Within r²SCAN+U, MnAlO3 [P-1] is found to have a F_vib including zero-point energy at 50 K of 81 meV/atom, a F_vib including zero-point energy at 100 K of 80 meV/atom, a F_vib including zero-point energy at 200 K of 75 meV/atom, a F_vib including zero-point energy at 298 K of 65 meV/atom, a F_vib including zero-point energy at 600 K of -1 meV/atom and a F_vib including zero-point energy at 1000 K of -143 meV/atom. Within DFT-r2SCAN, Eu2CmTaO6 [No. 14] (remark: One structure of this formula that might lie lower, Eu2CmTaO6 (structure by analogy, space group Pc, with 20 atoms in its primitive cell), went uncalculated, so the energy above the hull may be too low) is found to have an E_hull of 12 meV/atom. Within DFT-r2SCAN, SrAl12O19 (strontium dodecaaluminate) [No. 186] is found to have a cv at 298 K of 0.720 J/g·K. Ba3ScSe8Y3 [No. 166] was studied in r²SCAN+rVV10, where its enthalpy of formation equals -2.20 eV atom⁻¹. Within r²SCAN+rVV10, Cs4InCl5 [I4] is found to have an occupied Cl 3p band centre relative to the VBM of -2.03 eV. Within MEAM (force field), Co3Cu [No. 187] (under biaxial strain of -1.6% in the (0001) plane) is found to have an elastic strain energy of 6.491 meV/atom and a half-trace of the in-plane stress tensor (compression negative) of -5.915 GPa. Within DFT-PBEsol, Co3CrSc2 [No. 12] is found to have a density of states within about 0.4 eV of the Fermi energy of 0.847 states/eV per atom, a spin polarization near the Fermi level of 58.57 % and a maximum atom-resolved spin moment of 2.021 μ_B. AlCOY [No. 166] was studied in DFT-r2SCAN, where its r2SCAN high-frequency relative permittivity equals 6.30. Within DFT-r2SCAN, Ta3Sb2S6 [P63/mcm] is found to have a Re(ε) at 633 nm of 8.4 and an ε2 at 633 nm of 12. Within r²SCAN+rVV10, Br6NaTlZr [No. 163] is found to have a magnitude of CQ(Br) of 108 MHz and a max. NQR freq. (Br) of 55.0 MHz. Within DFT-r2SCAN, Zn4OS3 [P-43m] is found to have an electron–LO-phonon coupling constant αe of 0.604, a stabilisation energy of the electron polaron of 29 meV, a m*_pol (electron) of 0.22 m_e, a hole Fröhlich coupling constant of 1.27, a hole polaron binding energy of 62 meV and a m* (hole polaron) of 1.2 m_e. A vacancy on the F sublattice in alpha-yttrium sulfofluoride was studied in DFT-HSE06, where its (1+/0) charge transition level above the VBM equals 2.26 eV and its donor ionization energy (1+/0) equals 0.02 eV. Within DFT-r2SCAN, the (0001) surface of CuDyPb [No. 186] (Cu termination above Pb and, on the other side, Dy termination above Pb) is found to have a γ_avg of 1.47 J m⁻² and a mean direction-averaged surface stress (tensile positive) of 0.5 N/m. Within r²SCAN+rVV10 with HSE06 band edges, a Sb interstitial in Sb2SrZn2 [No. 164] (remark: further charges may be stable) is found to have a ZPL position for electron capture by a center of charge +1 of 0.21 eV and a Franck-Condon shift dFC for capture of an electron by a center of charge +1 of 0.35 eV. Within BEEF-vdW, Ba3Er2P4S16 [No. 60] (remark: 4f levels left out) is found to have a calculated minimum direct energy gap of 2.51 eV. Within DFT-r2SCAN, Hf4TiIn [C2/m] is found to have a μ_0M_s of 0.067 T and a spin polarization P at the Fermi energy of 26 %. Within MACE-MPA-0+D3(BJ) (machine-learned potential), a sheet of Sb4S3Te3 [P2/m] (1 layer) is found to have a cleavage energy Ecl of 0.44 J m⁻². Negative charge carriers (e⁻) in O8SeTe3 [No. 2] was studied in r²SCAN + spin-orbit coupling, where its peak relaxation-time-normalized power factor at 300 K equals 6.0 ×10¹⁰ W/(m K² s), its peak relaxation-time-normalized power factor at 600 K equals 13 ×10¹⁰ W/(m K² s) and its peak relaxation-time-normalized power factor at 900 K equals 16 ×10¹⁰ W/(m K² s). Within SevenNet-0 (machine-learned potential), Ca3ZnAl3Sn2 [P-62m] is found to have a lowest optical-branch frequency at the BZ center (negative for an imaginary mode) of 55.36 cm-1. Within DFT-HSE06, Co on Ta's site in amorphous Ta2O5 (mean over sites) (remark: this method missed its lab check; a learned potential made the glass; only 2 of 6 sites gave a value) is found to have a vertical level position in the gap measured from EV, charge change -4 to -3 of 3.66 eV and a vertical charge transition level below the CBM, charge -4 to -3 of 1.21 eV. Within DFT-r2SCAN, the (100) surface of NbV2W7 [No. 10] is found to have a specific surface energy of 3.61 J m⁻². Within vdW-DF-cx, B2BaGa2O7 [No. 155] is found to have a calculated Eg of 3.94 eV. ordered W0.75Mo0.25Te2 [No. 187] was studied in r²SCAN+rVV10, where its calculated V(∂Eg^dir/∂V) equals -0.88 eV and its bulk modulus −V(∂P/∂V) equals 33.9 GPa. Fe2Ni3Pt3 [Im-3m] was studied in phonons alone in PBEsol, with the spins held in order, at 300 K, where its electron-phonon resistivity ρe-ph at T = 300 K equals 4.53 μΩ·cm and its electronic mean free path ℓ (300 K, phonon scattering only) equals 37.8 nm.